Calculated properties

At the GFN1-xTB (tight binding) level, Ga$_2$Al$_2$SbAs$_3$ (R3m, no. 160) shows a unit cell volume (hexagonal axes) of 1148 Å³ and a number of formula units Z of 6.

At the vdW-DF2 level, SrAg$_3$Si$_2$ (P6/mmm, no. 191) shows a unit cell volume (Z = 1) of 138.4 Å³.

At the r2SCAN level, ordered Hf$_{0.5}$Ti$_{1.5}$CSe (P3m1, no. 156) shows a cell volume of 112.6 Å³, a number of atoms in the cell of 8 and a volume per atom of 14.07 Å³.

At the vdW-DF2 level, BaRaCaWO$_6$ (F$\bar{4}$3m, no. 216) shows a unit-cell volume of 647.4 Å³ and a number of atoms in the cell of 40.

According to PBEsol, Mg$_3$BeH$_4$F$_4$ (C2, no. 5) has a volume of the unit cell of 451.8 Å³, a number of atoms in the cell of 24 and a volume per atom of 18.82 Å³.

At the PET-OMat-S (machine-learned potential) level, TaNbN$_2$ (Amm2, no. 38) shows a unit cell volume of 176.5 Å³ and a number of formula units Z of 4.

According to SG4, scheelite-type YVO$_4$ has a unit cell volume (24 atoms) of 279.4 Å³.

At the HSE06 level, Cu$_2$IrHg (P4/mmm, no. 123) shows a cell volume V (Z = 1) of 57.70 Å³.

At the HSE12s+SOC level, Ta2MoO6 (P42/mnm) shows a unit cell volume (Z = 2) of 206.9 Å³.

At the r2SCAN+rVV10 level, Sr2InN (Pmma) shows a unit cell volume of 435.0 Å³, a number of atoms in the cell of 16 and a volume per atom of 27.19 Å³.

According to r2SCAN+rVV10, PbGe$_7$Te$_8$ (R3m, no. 160) has a unit cell volume (hexagonal axes) of 1346 Å³ and a number of formula units Z of 3.

According to MACE-MPA-0 (machine-learned potential), ordered Zn$_{0.5}$Hg$_{0.5}$S$_{0.25}$Te$_{0.75}$ (R3m, no. 160) has a unit cell volume (hexagonal axes, 24 atoms) of 739.4 Å³.

According to MACE-MPA-0+D3(BJ) (machine-learned potential), Si3Ge3N8 (Pm) has a unit cell volume of 159.7 Å³, a number of formula units Z of 1 and a volume per atom of 11.40 Å³.

At the MACE-MPA-0 (machine-learned potential) level, La$_6$AuIn$_2$ (P$\bar{6}$2m, no. 189) shows a unit-cell volume (9 atoms) of 289.1 Å³.

At the r2SCAN level, Ti$_4$RuPd (P4/mmm, no. 123) shows a cell volume V of 92.98 Å³ and a number of atoms in the cell of 6.

At the SevenNet-l3i5+D3(BJ) (machine-learned potential) level, Al$_2$CO (F$\bar{4}$3m, no. 216) shows a unit cell volume (Z = 16) of 731.4 Å³.

At the r2SCAN+rVV10 level, Cs$_2$NaZrTeI$_5$ (I4, no. 79) shows a unit cell volume (20 atoms) of 835.0 Å³.

At the r2SCAN level, HfSiO4 (Cmmm) shows a unit-cell volume (Z = 2) of 121.6 Å³ and a volume per atom of 10.14 Å³.

According to r2SCAN, Cs$_2$KPb$_2$Cl$_8$ (P$\bar{1}$, no. 2) has a cell volume of 609.1 Å³ and a number of formula units Z of 1.

At the PBE level, AgAu7 (Fm-3m) shows a volume of the unit cell (Z = 4) of 573.7 Å³.

At the PBEsol level, PtMnSb (I-4m2) (remark: not the ground state) shows a conventional cell volume of 116.8 Å³ and a number of formula units Z of 2.

At the HSE06 level, cubic CaHfF$_6$ shows a unit cell volume of 616.9 Å³, a number of atoms in the cell of 32 and a volume per atom of 19.28 Å³.

At the r2SCAN level, CdInBr$_3$ (Pnma, no. 62) shows a volume of the conventional unit cell of 621.2 Å³, a number of formula units Z of 4 and a volume per atom of 31.06 Å³.

According to HISS+SOC, La4As (Pm-3m) has a volume of the conventional unit cell of 202.4 Å³ and a number of formula units Z of 1.